First-principles data

| formula | symmetry | method | result |
|---|---|---|---|
| C$_{14}$H$_{8}$Mn$_{2}$MoN$_{12}$ | P$\bar{1}$ | r²SCAN+rVV10 shifted to the HSE06 gap | long-wavelength index of refraction 1.78; high-frequency dielectric constant 3.16; refractive index n (λ = 589 nm) 1.82; static electronic birefringence 0.129; birefringence value (Δn) at λ = 589 nm 0.136; Abbe coefficient 25 |
| Ba3NpZr2O9 | P-3m1 | r²SCAN shifted to the HSE06 gap | long-wavelength index of refraction 2.02; high-frequency dielectric constant 4.08; refractive index n (λ = 589 nm) 2.07; static electronic birefringence 0.004; birefringence value (Δn) at λ = 589 nm 0.007; Abbe coefficient 29 |
| Rb2TbTmTe4 | P2/m | r²SCAN+rVV10 shifted to the HSE06 gap | long-wavelength index of refraction 2.48; high-frequency dielectric constant 6.13; refractive index n (λ = 589 nm) 2.76; static electronic birefringence 0.151; birefringence value (Δn) at λ = 589 nm 0.275; lowest photon energy with direct absorption coefficient α$_{dir}$ ≥ 1 μm⁻¹ 2.87 eV |
| C$_{12}$H$_{9}$ClFNO$_{3}$ | P$\bar{1}$ | r²SCAN+rVV10 shifted to the HSE06 gap | long-wavelength index of refraction 1.85; high-frequency dielectric constant 3.42; refractive index n (λ = 589 nm) 1.92; static electronic birefringence 0.526; birefringence value (Δn) at λ = 589 nm 0.624; Abbe coefficient 14 |
| Sr$_{2}$FeAuO$_{6}$ | C2/m | r²SCAN+U shifted to the HSE06 gap | long-wavelength index of refraction 2.76; high-frequency dielectric constant 7.60; refractive index n (λ = 589 nm) 3.28; static electronic birefringence 0.048; birefringence value (Δn) at λ = 589 nm 0.095; lowest photon energy with direct absorption coefficient α$_{dir}$ ≥ 1 μm⁻¹ 2.31 eV |
| Y$_{3}$PS$_{6}$ | Cmc2$_{1}$ | r²SCAN shifted to the HSE06 gap | long-wavelength index of refraction 2.48; high-frequency dielectric constant 6.17; refractive index n (λ = 589 nm) 2.67; static electronic birefringence 0.037; birefringence value (Δn) at λ = 589 nm 0.007; lowest photon energy with direct absorption coefficient α$_{dir}$ ≥ 1 μm⁻¹ 2.64 eV |
| CrTi$_{3}$Sn$_{2}$(PO$_{4}$)$_{6}$ | R3 | r²SCAN+U shifted to the HSE06 gap | long-wavelength index of refraction 1.96; high-frequency dielectric constant 3.86; refractive index n (λ = 589 nm) 1.86; static electronic birefringence 0.305; birefringence value (Δn) at λ = 589 nm 0.119; lowest photon energy with direct absorption coefficient α$_{dir}$ ≥ 1 μm⁻¹ 1.24 eV |
| TlNiRuCl6 | P312 | r²SCAN+U+rVV10 shifted to the HSE06 gap | long-wavelength index of refraction 2.02; high-frequency dielectric constant 4.07; refractive index n (λ = 589 nm) 2.30; static electronic birefringence 0.054; birefringence value (Δn) at λ = 589 nm 0.170; lowest photon energy with direct absorption coefficient α$_{dir}$ ≥ 1 μm⁻¹ 2.06 eV |